NiO (space group I4/mmm) was studied in LAK (remark: another spin order may be lower), where its magnetic moment equals 2.0 μB per formula unit.

trigonal Ti7Ge2N10 (space group No. 164) was studied in r2SCAN, where its total magnetic moment per formula unit equals 0.00 μB.

orthorhombic ScInN2 (space group No. 31) was studied in r2SCAN, where its total spin moment equals 0.00 μB/formula unit.

monoclinic Ni3Cu (space group No. 12) was studied in LDA, where its total spin moment equals 1.42 μB/formula unit.